Computed values

Q: What does r2SCAN+D3(BJ) give for Ti4N4Cl3Br (Fmm2)?
A: The unit cell volume is 817.0 Å³, the number of formula units Z is 4 and the volume per atom is 17.02 Å³.

Q: What does DFT-LDA give for Br2 Cl4 In1 Sc1 (C2)?
A: The unit cell volume is 410.9 Å³, the number of formula units Z is 2 and the volume per atom is 25.68 Å³.

Q: What does DFT (PBEsol) give for Mg2Al2FeS6 (C2/m)?
A: The unit cell volume is 379.1 Å³ and the number of formula units Z is 2.

Task: estimate the DFT (PBEsol) result for Mn2 N1 Rh1 (P-6m2).
Answer: volume of the conventional unit cell (Z = 1) 39.08 Å³

Q: What does r2SCAN+rVV10 give for Hf3Cr2N5 (I4/mmm)?
A: The conventional cell volume (Z = 2) is 216.1 Å³.

Task: estimate the DFT (r2SCAN) result for Ag4 Cl3 F1 (Pmmn).
Answer: unit cell volume 337.1 Å³ and number of atoms in the cell 16

Q: What does DFT (PBEsol) give for NiAs-type MgSe?
A: The unit cell volume is 81.25 Å³ and the number of formula units Z is 2.

Q: What does r2SCAN+rVV10 give for F2 O5 Te3 (P2_1)?
A: The cell volume is 289.0 Å³, the number of atoms in the cell is 20 and the volume per atom is 14.45 Å³.

Task: estimate the EAM (force field) result for Ag1 Cu1 Mg1 (Imma).
Answer: conventional cell volume 209.7 Å³, number of atoms in the cell 12 and volume per atom 17.48 Å³

Q: What does DFT-LDA give for Nb2 Ru3 Sn2 (R3m)?
A: The conventional cell volume (hexagonal axes, 21 atoms) is 357.8 Å³.

Q: What does DFT (r2SCAN) give for Ba3 Li1 Lu1 N6 Si2 (Cc)?
A: The conventional cell volume is 866.8 Å³ and the number of atoms in the cell is 52.

Task: estimate the hybrid DFT (HSE06) result for Cr3Si-type Nb3Sb.
Answer: conventional cell volume 145.1 Å³ and number of atoms in the cell 8

Task: estimate the DFT (PBE) result for Pb2 S6 Ta1 Y1 (C2/m).
Answer: unit-cell volume 493.1 Å³, number of formula units Z 2 and volume per atom 24.65 Å³

Q: What does PET-OMat-S (machine-learned potential) give for Fe2Pt4Ni3 (C2/m)?
A: The volume of the conventional unit cell is 232.7 Å³ and the number of atoms in the cell is 18.

Task: estimate the DFT (r2SCAN) result for Cu1 Ir4 Sn4 Zn1 (C2/m).
Answer: cell volume V (20 atoms) 358.2 Å³

Task: estimate the r2SCAN+D3(BJ) result for Ni1 Pt1 Se4 (C2/m).
Answer: unit cell volume 232.0 Å³ and number of atoms in the cell 12

Q: What does DFT (r2SCAN) give for Al3 Ir3 Ni2 Ti2 (P4mm)?
A: The volume of the conventional unit cell is 134.0 Å³ and the number of formula units Z is 1.

Q: What does EAM (force field) give for Pd12 Ti1 Zr3 (P-3m1)?
A: The conventional cell volume is 268.5 Å³ and the number of atoms in the cell is 16.

Q: What does DFT (r2SCAN) give for Cu2 Li1 Na3 S3 (P4/nmm)?
A: The unit cell volume is 302.4 Å³, the number of formula units Z is 2 and the volume per atom is 16.80 Å³.

Q: What does DFT (PBEsol) give for Ag2 Al1 Cu2 Ti1 (Amm2)?
A: The unit cell volume is 172.6 Å³ and the number of formula units Z is 2.

Q: What does PET-OMAD-S (machine-learned potential) give for CuTiSn (P63mc)?
A: The unit cell volume is 98.79 Å³ and the number of atoms in the cell is 6.

Q: What does DFT (r2SCAN) give for Pt6GaPb (P4/mmm)?
A: The unit-cell volume (8 atoms) is 128.9 Å³ and the volume per atom is 16.11 Å³.

Task: estimate the DFT (PBEsol) result for RuCoSi2 (P4/mmm).
Answer: conventional cell volume (4 atoms) 45.72 Å³ and volume per atom 11.43 Å³

Task: estimate the DFT (PBEsol) result for HfRuCu4 (F-43m).
Answer: volume of the conventional unit cell (24 atoms) 309.7 Å³ and volume per atom 12.90 Å³

Task: estimate the RPBE result for Ca1 Ga2 O4 (Pna2_1).
Answer: volume of the unit cell 790.2 Å³ and number of formula units Z 8

Q: What does PET-OMAD-S (machine-learned potential) give for Ag1 Ge3 Sr1 (I4mm)?
A: The unit cell volume is 214.3 Å³ and the number of atoms in the cell is 10.

Q: What does DFT (r2SCAN) give for Cu2 Ge1 In1 La1 (P4/nmm)?
A: The volume of the conventional unit cell (10 atoms) is 195.7 Å³.

Task: estimate the DFT (PBEsol) result for Pb1 Se8 Ta2 Ti1 (Cm).
Answer: unit cell volume 636.6 Å³ and number of atoms in the cell 24

Q: What does DFT (r2SCAN) give for Te1 Zr2 (P6_3/mmc)?
A: The unit cell volume is 147.4 Å³ and the number of formula units Z is 2.

Task: estimate the EAM (force field) result for PdCu (P-6m2).
Answer: conventional cell volume 27.21 Å³ and number of formula units Z 1

Task: estimate the r2SCAN+U result for Lu1 Ni1 O2 (P6_3/mcm).
Answer: unit-cell volume 344.4 Å³, number of atoms in the cell 24 and volume per atom 14.35 Å³

Q: What does DFT (PBEsol) give for NbSn3S7Se (R3m)?
A: The volume of the unit cell (hexagonal axes, 36 atoms) is 834.6 Å³.